{"formula": "Na3Bi", "sg": "Fm-3m", "xc": "DFT (r2SCAN)", "cell volume [Å³]": 440.6, "number of atoms in the cell": 16}
{"formula": "GaCo2Sc", "sg": "Fm-3m, #225", "xc": "DFT (r2SCAN)", "cell volume (16 atoms) [Å³]": 212.5}
{"formula": "Y3MoRu4", "sg": "P4/mmm", "xc": "LAK", "cell volume (8 atoms) [Å³]": 154.1}
{"formula": "NiSrSb", "sg": "P-6m2, #187", "xc": "r²SCAN+rVV10", "cell volume (Z = 1) [Å³]": 74.85}
{"formula": "Au2MgLi", "sg": "Cmmm, #65", "xc": "DFT (r2SCAN)", "cell volume (Z = 2) [Å³]": 129.1}
{"formula": "CsYS2", "sg": "R-3m", "xc": "hybrid DFT (HSE06)", "cell volume (hexagonal axes, 12 atoms) [Å³]": 348.5}
{"formula": "SnCuPtSc", "sg": "F-43m, #216", "xc": "DFT (r2SCAN)", "cell volume [Å³]": 271.7, "number of formula units Z": 4}
{"formula": "Au", "xc": "vdW-DF2", "cell volume (4 atoms) [Å³]": 82.00, "volume per atom [Å³]": 20.50}
{"formula": "Pb3Fe2Tm12", "sg": "I4/mmm, #139", "xc": "DFT (PBE)", "cell volume (34 atoms) [Å³]": 910.2}
{"formula": "YLaN2", "sg": "P4/mmm, #123", "xc": "DFT (PBEsol)", "cell volume [Å³]": 65.13, "number of formula units Z": 1, "volume per atom [Å³]": 16.28}
{"formula": "Ta2Nb2Fe", "sg": "I4/mmm", "xc": "DFT (r2SCAN)", "cell volume (Z = 2) [Å³]": 165.2, "volume per atom [Å³]": 16.52}
{"formula": "Ta2PtPd4", "sg": "C2/m", "xc": "DFT (r2SCAN)", "cell volume [Å³]": 216.8, "number of atoms in the cell": 14}
{"formula": "AlFe3", "sg": "Pm-3n, #223", "xc": "DFT (r2SCAN)", "cell volume [Å³]": 99.05, "number of formula units Z": 2}
{"formula": "Si", "sg": "Ia-3, #206", "xc": "DFT (PBEsol)", "cell volume (16 atoms) [Å³]": 288.0}
{"formula": "Co20CsAs6", "sg": "Cmmm, #65", "xc": "DFT (r2SCAN)", "cell volume [Å³]": 719.8, "number of atoms in the cell": 54}
{"formula": "Ni3Hf3Sb4", "sg": "I-43d, #220", "xc": "DFT (r2SCAN)", "cell volume [Å³]": 738.0, "number of formula units Z": 4, "volume per atom [Å³]": 18.45}
{"formula": "Cu2Na2RbCsP2", "sg": "Pm, #6", "xc": "DFT (r2SCAN)", "cell volume [Å³]": 219.6, "number of formula units Z": 1}
{"formula": "K6OSe2", "sg": "P-3m1, #164", "xc": "DFT (PBEsol)", "cell volume (9 atoms) [Å³]": 253.1}
{"formula": "MgSrO4", "sg": "C2, #5", "xc": "hybrid DFT (HSE06)", "cell volume (12 atoms) [Å³]": 147.3, "volume per atom [Å³]": 12.28}
{"formula": "GeSnS2Se2", "sg": "P3m1, #156", "xc": "r²SCAN+D3(BJ)", "cell volume [Å³]": 137.7, "number of formula units Z": 1}
{"formula": "Xe", "sg": "Pm-3n, #223", "xc": "r²SCAN+D3(BJ)-ATM+SOC", "cell volume [Å³]": 526.1, "number of atoms in the cell": 8}
{"formula": "SnMg32Si15", "sg": "Im-3m, #229", "xc": "r²SCANh", "cell volume (96 atoms) [Å³]": 2057}
{"formula": "NiCrN2", "sg": "I-42d, #122", "xc": "DFT (PBEsol)", "remark": "doubtful", "cell volume [Å³]": 157.2, "number of formula units Z": 4, "volume per atom [Å³]": 9.823}
{"formula": "Zn2Pt5Mn", "sg": "I4/mmm, #139", "xc": "DFT (r2SCAN)", "cell volume [Å³]": 233.9, "number of atoms in the cell": 16}
{"formula": "3R-InCuO2", "xc": "DFT (r2SCAN)", "cell volume (hexagonal axes, 12 atoms) [Å³]": 164.2}
{"formula": "NbTa2Si2C5", "sg": "P3m1, #156", "xc": "OFR2", "cell volume (10 atoms) [Å³]": 125.7, "volume per atom [Å³]": 12.57}
{"formula": "AuNi9Si2", "sg": "P4/mmm, #123", "xc": "DFT (r2SCAN)", "cell volume (Z = 1) [Å³]": 132.6}
{"formula": "TaFePb2O6", "sg": "I4mm, #107", "xc": "hybrid DFT (HSE06)", "cell volume [Å³]": 269.6, "number of formula units Z": 2}
{"formula": "Ni4Ti2ZrHfGe4", "sg": "Pm, #6", "xc": "vdW-DF3-opt2", "cell volume [Å³]": 188.0, "number of formula units Z": 1, "volume per atom [Å³]": 15.66}
{"formula": "Sn2InNi", "sg": "P-6m2, #187", "xc": "DFT (PBEsol)", "cell volume (8 atoms) [Å³]": 175.9}
{"formula": "InCoSb", "sg": "F-43m, #216", "xc": "MS2", "cell volume (Z = 4) [Å³]": 226.9, "volume per atom [Å³]": 18.90}
{"formula": "RhMn3Sc2Si4", "sg": "P-4m2, #115", "xc": "DFT (r2SCAN)", "cell volume [Å³]": 149.8, "number of atoms in the cell": 10}